DFT results

At the DFT (r2SCAN) level, Al5Rh4Co [P4/mmm, tetragonal] shows a magnetic moment of 0.52 μB/formula unit.
At the r2SCAN+U level, V3O7 [C2/c, monoclinic] (remark: the magnetic order is undecided) shows a magnetic moment of 1.0 μB/formula unit.
According to DFT (PBEsol), YNp3Sb4 [Pm-3m] (remark: another spin order may be lower) has a magnetic moment of 11.84 μB/formula unit.
At the DFT (PBEsol) level, Ag6Cu2Ti [Immm, orthorhombic] (remark: another spin order may be lower) shows a magnetic moment of 0.74 μB/formula unit.